Q: What does r²SCAN+rVV10 give for NpH3F9 in Cc?
A: The other spins edge below the valence band top is 1.24 eV and the other spins edge above the conduction band bottom is 0.08 eV.